Simulation summary

## MgIr2Al in Fm-3m
GGA-PBEsol results
unit cell volume: 221.5 Å³
number of formula units Z: 4
volume per atom: 13.85 Å³

## hexagonal LaPtSb in P63/mmc
r²SCAN results
unit cell volume (6 atoms): 153.3 Å³

## MgGa2Se4 in R-3m
r2SCAN+rVV10 results
unit cell volume (hexagonal axes, Z = 3): 504.2 Å³

## orthorhombic WRuAl2 in Ama2
SevenNet-l3i5 (machine-learned potential) results
remark: doubtful: it relaxed to a cell whose proportions differ from the given one's by over 8%
unit cell volume (16 atoms): 239.5 Å³

## tetragonal Cs2SF4Cl2 in I4/m
GGA-PBEsol results
unit cell volume (18 atoms): 492.4 Å³

## monoclinic Rb2AlGaSiGe in Cm
r²SCAN results
unit cell volume: 722.7 Å³
number of formula units Z: 4

## monoclinic InSbS2 in Cm
LDA results
unit cell volume (8 atoms): 191.0 Å³

## B2 ScCu in Pm-3m
SCAN results
unit cell volume (Z = 1): 33.59 Å³
volume per atom: 16.79 Å³

## rhombohedral KSbSeTe in R3m
LDA results
unit cell volume (hexagonal axes): 370.4 Å³
number of atoms in the cell: 12

## D022 TaAl3
GGA-PBE results
unit cell volume: 127.9 Å³
number of formula units Z: 2

## NaPbLaIr6B7N7Te12 in P3
r2SCAN+rVV10 results
unit cell volume: 711.2 Å³
number of atoms in the cell: 35

## tetragonal CdZnSnSe4 in I-4
SCAN+rVV10 results
unit cell volume: 374.6 Å³
number of atoms in the cell: 14